Computed values

Tl2AgCrI6 (R3) was studied in r2SCAN+U+rVV10, where its net magnetic moment μ equals 0.30 μB per atom.
Within HSE06 hybrid DFT, an interstitial boron atom (B_i) in a-N-Si (42.9 at.% Si, balance N) (remark: this method missed its lab check in oxides; a learned potential made the glass; only 2 of 6 sites gave a value) is found to have a standard deviation of the vertical +3 → +2 trap level above the valence band edge, taken over sites of 0.09 eV.
Within r2SCAN meta-GGA, BaSiF6 (R-3m) is found to have an energy gain on self-trapping of an excess electron of 1.27 eV, a depth of the electron polaron state below the conduction band minimum of 5.43 eV and a barrier height E_hop for site-to-site electron hopping of 1.27 eV.
Within r2SCAN+rVV10, AgAu2PS4 (I222) is found to have a b-axis hole mass m_h,b of 0.27 m_e, a m_h* (∥ c) of 0.65 m_e and a m*_h,a of 1.1 m_e.
A neutral interstitial boron atom (B_i) in intermetallic ZrIrGa2 (Cmcm) (32-atom host supercell) was studied in HISS, where its N(E) within ~0.4 eV of E_F equals 0.273 states/eV per atom.
Li2TeO3 (P321) was studied in TASK, where its calculated E_gap equals 3.82 eV.
ScPO4(100)/HfSiO4(100) was studied in r2SCAN+rVV10 with HSE06 band edges, where its valence band offset of ScPO4 with respect to HfSiO4 equals 0.0761 eV and its conduction band offset of ScPO4 with respect to HfSiO4 equals -0.505 eV.
Within r2SCAN meta-GGA, Hf2NbTe2 (hafnium niobium telluride) (I4/mmm) is found to have a resistivity temperature coefficient α at 300 K of 0.35 % per K, a volume resistivity at 77 K of 6.8 μΩ cm, a 300 K resistivity of a 8 nm line along the most conductive of the three axes of 41 μΩ cm, a current-weighted carrier mean free path ℓ (300 K) of 5.9 nm, a Drude scattering time τ at 300 K of 10 fs and an electronic thermal conductivity LσT at 300 K (Wiedemann–Franz) of 19 W/mK.
Pr2MgGe2 (praseodymium magnesium germanide) (P4/mbm) was studied in r2SCAN meta-GGA, where its absorptive part of the interband relative permittivity at 3 eV equals 17 and its absorptive part of the interband relative permittivity at 5 eV equals 7.3.
Within GAM, a neutral In interstitial in Mg9In2Sn (P4/mmm) (24-atom cell, from the pure elements) (remark: doubtful) is found to have a defect formation energy of 2.84 eV.
Within HSE06 hybrid DFT, SrAg2ScF8 (strontium silver scandium fluoride) (P-1) is found to have a calculated minimum direct band gap of 0.70 eV.
Within PBE0+SOC, Ca3SnF2 (calcium tin fluoride) (Cmcm) (-0.8% biaxial strain parallel to (001)) is found to have a calculated E_gap of 2.00 eV.
Cu2HgO4 (copper mercury oxide) (I41/a) (for T = 300 K) was studied in r2SCAN meta-GGA, where its κ_ph equals 5.4 W/mK, its κ_L (isotopically pure) equals 5.4 W/mK, its lattice thermal conductivity of a polycrystal with 100 nm grains equals 3.6 W/mK, its thermal diffusivity α (lattice only) equals 1.9 mm²/s, its C_V equals 2.90 MJ/(m³ K) and its specific-heat-weighted anharmonic phonon linewidth in percent of frequency equals 1.8.
CsCo2MnBr8 (cesium cobalt manganese bromide) (R-3) was studied in r2SCAN+U+rVV10, where its ΔH_f equals -0.94 eV/atom.
Mg2Pt3O8 (P63mc) (temperature: 300) was studied in r2SCAN meta-GGA, where its κ_L along the highest-κ direction at 300 K (r2SCAN, BTE) equals 23.60 W/mK, its isotope-pure κ_ph at T = 300 K, averaged over directions (BTE, r2SCAN) equals 18.60 W/mK, its four-phonon contribution to the total scattering rate of heat-carrying phonons at 300 K (BTE, r2SCAN) equals 3.2 %, its thermal-conductivity-weighted median phonon mean free path at 300 K from r2SCAN BTE calculations equals 97.8 nm, its lattice thermal conductivity along the a axis at 300 K from the Boltzmann transport equation with r2SCAN equals 23.60 W/mK and its b-axis lattice thermal conductivity at 300 K from the Boltzmann transport equation with r2SCAN equals 23.60 W/mK.
Ta2PtSe2S4 (C2/m) was studied in r2SCAN+rVV10, where its C46 equals -5.5 GPa.
KHg2AuCl8 (potassium mercury gold chloride) (P-1) was studied in r2SCAN+rVV10, where its number of 3p electrons per potassium atom in filled states equals 6.0, its potassium 3p band centre (filled states only, valence band top at zero) equals -11.58 eV, its number of 5d electrons per mercury atom in filled states equals 9.9, its mercury 5d band centre (filled states only, valence band top at zero) equals -5.45 eV, its number of 5d electrons per gold atom in filled states equals 9.0 and its gold 5d band centre (filled states only, valence band top at zero) equals -3.56 eV.
Within r2SCAN+rVV10, Td-WSe2 (Pmn21) (no spin) is found to have a density ρ of 8.87 g cm⁻³, a cohesive energy of 5.12 eV/atom and an electronic density of states at the Fermi level N(E_F) of 0.08 per eV per atom. Experimentally, WSe2 (P63/mmc) has a cohesive energy of 5.13 eV per atom (heats of formation). Experimentally, WSe2 (hexagonal, P63/mmc) has a density of 9 g/cm³.
Ca3MgO4 (calcium magnesium oxide) (Pmmm) was studied in r2SCAN meta-GGA, where its ΔH_f equals -3.07 eV/atom.
VS2 (vanadium sulfide) (P63mc) was studied in r2SCAN+rVV10, where its atomic volume equals 17.9 Å³ per atom.
Within WC, MgHgS2 (magnesium mercury sulfide) (P3m1) (remark: doubtful: it includes the strain energy of another functional's geometry) is found to have a structural energy difference relative to the P-4m2 form of 1.63 meV atom⁻¹.
Within r2SCAN meta-GGA, Bi8O13 (bismuth oxide) (P1) is found to have a net magnetic moment μ of 0.00 μB per atom.
intermetallic Sr6NiZn (Amm2) was studied in r2SCAN meta-GGA (remark: elastically unstable), where its C11 equals 34.9 GPa, its C12 equals 9.6 GPa, its C13 equals 3.9 GPa, its C22 equals 30.6 GPa, its C23 equals 6.7 GPa and its C33 equals 21.2 GPa.
C5FeO5 (C2/c) (external pressure of 8 GPa) was studied in HSE06+BSE, where its first bright exciton energy E_X equals 2.954 eV and its refractive index at λ = 589 nm from the Bethe–Salpeter equation equals 2.042.